## La2NpHfN4 [P2/m]
r²SCAN results
energy above the convex hull: 7 meV/atom
cohesion energy: 6.38 eV per atom
total DOS at the Fermi energy: 0.39 per eV per atom
γ_band: 7.44 mJ/(mol K²)
density: 10.12 g/cm³
ΔEf with SOC: -1.669 eV per atom

## LaPd2SiP [I4mm]
r²SCAN results
energy above the convex hull: 75 meV/atom
cohesion energy: 5.10 eV per atom
total DOS at the Fermi energy: 0.38 per eV per atom
γ_band: 4.45 mJ/(mol K²)
density: 7.61 g/cm³

## ScFe2NiC [P4/mmm]
r²SCAN results
energy above the convex hull: 190 meV/atom
cohesion energy: 5.25 eV per atom
total DOS at the Fermi energy: 0.57 per eV per atom
γ_band: 6.70 mJ/(mol K²)
density: 6.41 g/cm³

## RuRh4Pd [P4/mmm]
r²SCAN results
energy above the convex hull: 53 meV/atom
cohesion energy: 5.31 eV per atom
total DOS at the Fermi energy: 1.34 per eV per atom
γ_band: 19.02 mJ/(mol K²)
density: 12.35 g/cm³

## VCo4Ni2 [P1]
r²SCAN results
energy above the convex hull: 83 meV/atom
cohesion energy: 4.71 eV per atom
total DOS at the Fermi energy: 0.84 per eV per atom
γ_band: 13.93 mJ/(mol K²)
density: 8.79 g/cm³

## ScNbSb [Pnma]
r²SCAN results
energy above the convex hull: 71 meV/atom
cohesion energy: 5.01 eV per atom
total DOS at the Fermi energy: 0.46 per eV per atom
γ_band: 3.24 mJ/(mol K²)
density: 6.78 g/cm³
ΔEf with SOC: -0.676 eV per atom

## SrLaY2Ru [P4/mmm]
r²SCAN results
energy above the convex hull: 88 meV/atom
cohesion energy: 4.20 eV per atom
total DOS at the Fermi energy: 0.71 per eV per atom
γ_band: 8.35 mJ/(mol K²)
density: 4.84 g/cm³

## Rb2TlTeS [P2_1/m]
r²SCAN+rVV10 results
energy above the convex hull: 18 meV/atom
cohesion energy: 2.85 eV per atom
total DOS at the Fermi energy: 0.12 per eV per atom
γ_band: 1.40 mJ/(mol K²)
density: 4.96 g/cm³
ΔEf with SOC: -0.930 eV per atom

## Ce4Pa3UN8 [R-3m]
r²SCAN results
energy above the convex hull: 3 meV/atom
cohesion energy: 6.67 eV per atom
total DOS at the Fermi energy: 0.63 per eV per atom
γ_band: 23.7 mJ/(mol K²)
density: 10.61 g/cm³
ΔEf with SOC: -1.768 eV per atom

## DyCuPb [P6_3mc]
r²SCAN results
remark: 4f levels left out
energy above the convex hull: 27 meV/atom
total DOS at the Fermi energy: 0.12 per eV per atom
γ_band: 0.87 mJ/(mol K²)
density: 10.81 g/cm³
ΔEf with SOC: -0.519 eV per atom

## YPt4Ag [F-43m]
r²SCAN results
energy above the convex hull: 0.0 meV/atom
cohesion energy: 5.74 eV per atom
total DOS at the Fermi energy: 0.79 per eV per atom
γ_band: 11.16 mJ/(mol K²)
density: 15.24 g/cm³
ΔEf with SOC: -0.765 eV per atom

## Sr4Cu3Mn2O4S4 [Ibam]
r²SCAN results
energy above the convex hull: 21 meV/atom
cohesion energy: 4.75 eV per atom
total DOS at the Fermi energy: 0.05 per eV per atom
γ_band: 1.9 mJ/(mol K²)
density: 5.11 g/cm³

## Zr3Al [Pm-3m]
r²SCAN results
energy above the convex hull: 0.0 meV/atom
cohesion energy: 5.47 eV per atom
total DOS at the Fermi energy: 0.68 per eV per atom
γ_band: 6.44 mJ/(mol K²)
density: 5.95 g/cm³
experiment: density = 5.971 g/cm³ (X-ray density)

## W2Ir9Pd [P4/mmm]
r²SCAN results
energy above the convex hull: 26 meV/atom
cohesion energy: 7.23 eV per atom
total DOS at the Fermi energy: 0.56 per eV per atom
γ_band: 16.0 mJ/(mol K²)
density: 21.09 g/cm³
ΔEf with SOC: -0.217 eV per atom

## Au8Zn2Sb [C2/m]
r²SCAN results
energy above the convex hull: 53 meV/atom
cohesion energy: 3.05 eV per atom
total DOS at the Fermi energy: 0.27 per eV per atom
γ_band: 7.0 mJ/(mol K²)
density: 15.41 g/cm³
ΔEf with SOC: -0.061 eV per atom

## Ba3Sr [P2/m]
r²SCAN results
energy above the convex hull: 0.0 meV/atom
cohesion energy: 2.00 eV per atom
total DOS at the Fermi energy: 0.82 per eV per atom
γ_band: 7.76 mJ/(mol K²)
density: 3.26 g/cm³

## K4CaCe3S8 [R-3m]
r²SCAN+rVV10 results
energy above the convex hull: 0.0 meV/atom
cohesion energy: 4.81 eV per atom
total DOS at the Fermi energy: 0.88 per eV per atom
γ_band: 33.1 mJ/(mol K²)
density: 3.34 g/cm³

## BaY4Au5 [P4/mmm]
r²SCAN results
energy above the convex hull: 53 meV/atom
cohesion energy: 4.43 eV per atom
total DOS at the Fermi energy: 0.61 per eV per atom
γ_band: 14.4 mJ/(mol K²)
density: 10.03 g/cm³
ΔEf with SOC: -0.895 eV per atom

## Zr2TiCu [P4/mmm]
r²SCAN results
energy above the convex hull: 39 meV/atom
cohesion energy: 5.05 eV per atom
total DOS at the Fermi energy: 0.66 per eV per atom
γ_band: 6.24 mJ/(mol K²)
density: 6.51 g/cm³

## ordered Sr0.75Ca0.25Au [Im-3m]
r²SCAN results
energy above the convex hull: 66 meV/atom
cohesion energy: 3.41 eV per atom
total DOS at the Fermi energy: 0.67 per eV per atom
γ_band: 3.14 mJ/(mol K²)
density: 8.52 g/cm³
ΔEf with SOC: -0.761 eV per atom

## CaPdPtGa2 [I-4m2]
r²SCAN results
energy above the convex hull: 57 meV/atom
cohesion energy: 4.34 eV per atom
total DOS at the Fermi energy: 0.47 per eV per atom
γ_band: 5.55 mJ/(mol K²)
density: 8.59 g/cm³
ΔEf with SOC: -0.818 eV per atom

## La8P3NSe4 [R-3m]
r²SCAN+rVV10 results
energy above the convex hull: 45 meV/atom
cohesion energy: 5.79 eV per atom
total DOS at the Fermi energy: 0.36 per eV per atom
γ_band: 13.4 mJ/(mol K²)
density: 5.97 g/cm³

## Y2Cu3Si [Fmmm]
r²SCAN results
energy above the convex hull: 42 meV/atom
cohesion energy: 4.55 eV per atom
total DOS at the Fermi energy: 0.65 per eV per atom
γ_band: 9.18 mJ/(mol K²)
density: 5.96 g/cm³

## Hf3Au2In3 [P-62m]
r²SCAN results
energy above the convex hull: 62 meV/atom
cohesion energy: 4.53 eV per atom
total DOS at the Fermi energy: 0.56 per eV per atom
γ_band: 10.48 mJ/(mol K²)
density: 12.75 g/cm³
ΔEf with SOC: -0.409 eV per atom